CaH(BH4) [P3m1] / DFT-r2SCAN / crystallographic density D_x 1.51 g/cm³ / energy above the convex hull of competing phases 44 meV/atom / cohesive energy per atom 3.27 eV/atom
Li2HgO2 [I4/mmm] / DFT-r2SCAN / crystallographic density D_x 7.09 g/cm³ / cohesive energy per atom 3.22 eV/atom
Cu2O(SeO4) [P-1] / DFT-r2SCAN / crystallographic density D_x 4.71 g/cm³ / energy above the convex hull of competing phases 18 meV/atom / cohesive energy per atom 3.76 eV/atom
Fr4MnO4F [P21/m] / r2SCAN+U / crystallographic density D_x 5.89 g/cm³ / energy above the convex hull of competing phases 42 meV/atom
B2 LiTl / DFT-r2SCAN / crystallographic density D_x 8.57 g/cm³ / energy above the convex hull of competing phases -27 meV/atom / cohesive energy per atom 2.08 eV/atom / total DOS at the Fermi energy 0.33 per eV per atom
Mn4Si3C [P-43m] / DFT-r2SCAN / crystallographic density D_x 3.78 g/cm³ / cohesive energy per atom 3.79 eV/atom / total DOS at the Fermi energy 0.499 per eV per atom
Hf6GeAs2 [P-62m] / DFT-r2SCAN / crystallographic density D_x 12.46 g/cm³ / cohesive energy per atom 6.10 eV/atom / total DOS at the Fermi energy 0.29 per eV per atom
Li2RuO4 [Pc] / DFT-r2SCAN / crystallographic density D_x 3.22 g/cm³ / energy above the convex hull of competing phases 86 meV/atom / cohesive energy per atom 4.45 eV/atom
EuPdPt [Imma] / DFT-r2SCAN / crystallographic density D_x 12.94 g/cm³ / energy above the convex hull of competing phases -9 meV/atom / cohesive energy per atom 4.90 eV/atom / total DOS at the Fermi energy 0.85 per eV per atom
CaAl2Si2-type BaCd2As2 / DFT-r2SCAN / crystallographic density D_x 6.14 g/cm³ / energy above the convex hull of competing phases -86 meV/atom / cohesive energy per atom 2.79 eV/atom
K2CoTlH6 [Fm-3m] / DFT-r2SCAN / crystallographic density D_x 4.42 g/cm³ / energy above the convex hull of competing phases 50 meV/atom / cohesive energy per atom 2.42 eV/atom
LuMn2Ge2 [I4/mmm] / DFT-r2SCAN / crystallographic density D_x 8.28 g/cm³ / energy above the convex hull of competing phases -26 meV/atom / cohesive energy per atom 4.21 eV/atom / total DOS at the Fermi energy 0.62 per eV per atom
KMn2O3 [Cmc21] / r2SCAN+U / crystallographic density D_x 3.60 g/cm³ / total DOS at the Fermi energy 0.24 per eV per atom
antiperovskite Co3InN / r2SCAN+rVV10 / crystallographic density D_x 9.18 g/cm³ / energy above the convex hull of competing phases 23 meV/atom / cohesive energy per atom 4.52 eV/atom / total DOS at the Fermi energy 0.31 per eV per atom
CsLuTa2O7 [R3] / DFT-r2SCAN / crystallographic density D_x 5.59 g/cm³ / energy above the convex hull of competing phases 135 meV/atom / cohesive energy per atom 6.79 eV/atom
layered perovskite K2MgF4 / rev-vdW-DF2 / crystallographic density D_x 2.83 g/cm³ / energy above the convex hull of competing phases -1 meV/atom [expt.: density = 2.88 g/cm³ (pycnometry)]